Computed values

TlSrUCl6 [P-31c]; r2SCAN+U; nearest-neighbour bond length d(U–Cl): 2.78 Å; nearest-neighbour bond length d(Sr–Cl): 2.90 Å; nearest-neighbour bond length d(Tl–Cl): 3.24 Å
moëloite (Pb₆S₁₇Sb₆); DFT (r2SCAN); distance between nearest sulfur atoms: 2.08 Å; nearest-neighbour bond length d(Sb–S): 2.42 Å; nearest-neighbour bond length d(Pb–S): 2.82 Å
gold gallium telluride (AuGa₂Te₄) [No. 111]; r2SCAN+rVV10; nearest-neighbour bond length d(Ga–Te): 2.63 Å; nearest-neighbour bond length d(Au–Te): 2.71 Å
Pd-Au-Ga compound Pd₆Au₂Ga [No. 136]; DFT (r2SCAN); nearest-neighbour bond length d(Pd–Ga): 2.59 Å; nearest-neighbour bond length d(Pd–Au): 2.70 Å
K2Ti4O9 [C2/m]; DFT (r2SCAN); nearest-neighbour bond length d(Ti–O): 1.71 Å; nearest-neighbour bond length d(K–O): 2.68 Å
BaPdPtGa5 [Imm2]; DFT (r2SCAN); nearest-neighbour bond length d(Pd–Ga): 2.38 Å; nearest-neighbour bond length d(Pt–Ga): 2.41 Å; nearest-neighbour bond length d(Ba–Ga): 3.46 Å
bismuth iron protactinium oxide (BiFe₂PaO₈) [No. 119]; r2SCAN+U; nearest-neighbour bond length d(Fe–O): 1.85 Å; nearest-neighbour bond length d(Bi–O): 2.15 Å; nearest-neighbour bond length d(Pa–O): 2.17 Å
Sm-Cu-Al compound SmCuAl [No. 189]; DFT (r2SCAN); nearest-neighbour bond length d(Cu–Al): 2.60 Å; nearest-neighbour bond length d(Sm–Cu): 2.95 Å
TiVIn2 [P4/mmm]; DFT (r2SCAN); nearest-neighbour bond length d(V–In): 2.96 Å; distance between nearest titanium atoms: 2.98 Å
Pd2ZnAl2 [P-3m1]; DFT (r2SCAN); nearest-neighbour bond length d(Pd–Al): 2.51 Å; nearest-neighbour bond length d(Pd–Zn): 2.58 Å
erbium protactinium oxide (ErPa₄O₁₀) [No. 87]; DFT (r2SCAN); nearest-neighbour bond length d(Pa–O): 2.33 Å; nearest-neighbour bond length d(Er–O): 2.36 Å
strontium iridium boride (SrIr₂B₂) [No. 70]; DFT (r2SCAN); nearest-neighbour bond length d(Ir–B): 2.11 Å; nearest-neighbour bond length d(Sr–B): 3.07 Å
Ca-Mg-Ag compound Ca₂Mg₃Ag [No. 194]; DFT (r2SCAN); nearest-neighbour bond length d(Mg–Ag): 2.98 Å; nearest-neighbour bond length d(Ca–Mg): 3.49 Å
La2U2S9 [Pmma]; DFT (r2SCAN); distance between nearest sulfur atoms: 2.50 Å; nearest-neighbour bond length d(U–S): 2.75 Å; nearest-neighbour bond length d(La–S): 2.92 Å
bismuth magnesium tantalum oxide (BiMgTaO₅) [No. 61]; DFT (r2SCAN); nearest-neighbour bond length d(Ta–O): 1.89 Å; nearest-neighbour bond length d(Mg–O): 2.03 Å; nearest-neighbour bond length d(Bi–O): 2.14 Å
MnScInS4 [Imma]; DFT (r2SCAN); nearest-neighbour bond length d(In–S): 2.46 Å; nearest-neighbour bond length d(Mn–S): 2.55 Å; nearest-neighbour bond length d(Sc–S): 2.58 Å